DFT results

With HSE06, we obtain for Li2CaNiF6 in R3 a magnitude of the largest Ni magnetic moment within atomic spheres of 1.76 μ_B. Calculations on RbBiCu2F8 in I422 with HSE06 yield a magnitude of the largest Cu magnetic moment within atomic spheres of 0.81 μ_B. Calculations on Cs2KNiBr6 in P-3m1 with HSE06 yield a magnitude of the largest Ni magnetic moment within atomic spheres of 1.46 μ_B. Calculations on Rb3PbNi2F9 in P-3m1 with HSE06 yield a magnitude of the largest Ni magnetic moment within atomic spheres of 1.75 μ_B. Calculations on LiMnO(AsO4) in P-1 with HSE06 yield a magnitude of the largest Mn magnetic moment within atomic spheres of 2.50 μ_B. Calculations on Na3Li2RuO6 in C2/m with HSE06 yield a magnitude of the largest Ru magnetic moment within atomic spheres of 0.51 μ_B and a magnitude of the largest O magnetic moment within atomic spheres of 0.13 μ_B. With HSE06, we obtain for francisite-type BiCu3O2(SeO3)2Br a magnitude of the largest Cu magnetic moment within atomic spheres of 0.75 μ_B and a magnitude of the largest O magnetic moment within atomic spheres of 0.19 μ_B. Calculations on ZnNiHfO4 in Imma with HSE06 yield a magnitude of the largest Ni magnetic moment within atomic spheres of 1.71 μ_B. With HSE06, we obtain for Ba3U2PuO9 in Cm a magnitude of the largest Pu magnetic moment within atomic spheres of 4.29 μ_B and a magnitude of the largest U magnetic moment within atomic spheres of 1.61 μ_B. With HSE06, we obtain for CaNi2(AsO4)2 in R-3 a magnitude of the largest Ni magnetic moment within atomic spheres of 1.72 μ_B. Calculations on NiVSbO6 in P-31c with HSE06 yield a magnitude of the largest Ni magnetic moment within atomic spheres of 1.75 μ_B. Calculations on RaSr3Mn4O12 in P-6m2 with HSE06 yield a magnitude of the largest Mn magnetic moment within atomic spheres of 2.59 μ_B.